DFT results

[DFT-LDA] CdMg4O5 (I-4m2): volume of the conventional unit cell = 250.0 Å³, number of atoms in the cell = 20, volume per atom = 12.50 Å³
[rev-vdW-DF2] AlO6Pb2Ta (R-3): cell volume V (hexagonal axes, Z = 6) = 936.9 Å³, volume per atom = 15.62 Å³
[r2SCAN meta-GGA] DyZnGa (P63mc): unit cell volume = 118.4 Å³, number of formula units Z = 2
[DFT (PBEsol)] O5PTa (P4/nmm): unit cell volume = 166.6 Å³, number of formula units Z = 2
[r2SCAN+rVV10] Hg2InAs2Se6 (P-42c): unit cell volume = 1283 Å³, number of formula units Z = 4
[BEEF-vdW] Ta2W3Ru2 (R-3m): unit-cell volume (hexagonal axes, Z = 3) = 339.4 Å³, volume per atom = 16.16 Å³
[r2SCAN meta-GGA] CeRu2B (Pnma): unit cell volume (Z = 4) = 243.8 Å³
[r2SCAN+rVV10] LiSnN (P63mc): cell volume (6 atoms) = 89.70 Å³
[r2SCAN meta-GGA] AsS4SeZr4 (Cm): conventional cell volume = 438.3 Å³, number of formula units Z = 2
[r2SCAN meta-GGA] BaIn2Te4 (I422): unit cell volume = 540.1 Å³, number of formula units Z = 2, volume per atom = 38.58 Å³
[r2SCAN+rVV10] As4Cl2Hg3O12 (P-1): cell volume V (21 atoms) = 313.3 Å³
[r2SCAN meta-GGA] ordered Hf0.5Zr0.5CoZn (Amm2): conventional cell volume (12 atoms) = 179.6 Å³
[rigid-ion Morse (force field)] O4SiSn (Cmmm): unit-cell volume = 121.0 Å³, number of formula units Z = 2
[DFT (PBEsol)] Mo2NbV6 (C2/m): cell volume V (18 atoms) = 251.7 Å³
[HSE03] AgInMgTe3 (Cm): cell volume = 410.8 Å³, number of atoms in the cell = 12
[r2SCAN meta-GGA] C3Hf6O2 (C2/m): unit cell volume = 289.8 Å³, number of formula units Z = 2
[r2SCAN meta-GGA] CuRu2Sb3Ti3 (Imm2): unit cell volume = 338.4 Å³, number of formula units Z = 2
[PET-OMat-S+D3(BJ) (machine-learned potential)] ordered Cd0.5Hg0.5S0.5Se0.5 (R3m): cell volume V (hexagonal axes) = 327.6 Å³, number of atoms in the cell = 12, volume per atom = 27.30 Å³
[DFT (PBEsol)] LiNa3O6Sn2 (P1): volume of the unit cell = 168.7 Å³, number of formula units Z = 1
[MACE-MPA-0 (machine-learned potential)] CaHfMoO6 (P312): conventional cell volume (Z = 1) = 124.5 Å³
[r2SCAN+D4] trifluorochlorosilane (Cmc2_1): unit-cell volume (Z = 4) = 353.6 Å³, volume per atom = 17.68 Å³
[DFT (PBEsol)] LaPt (Cmcm): cell volume V = 194.7 Å³, number of atoms in the cell = 8
[r2SCAN meta-GGA] As2Ge2HfZr (P4mm): volume of the conventional unit cell = 111.9 Å³, number of formula units Z = 1, volume per atom = 18.65 Å³
[r2SCAN meta-GGA] trigonal tellurium: unit cell volume (3 atoms) = 107.5 Å³, volume per atom = 35.83 Å³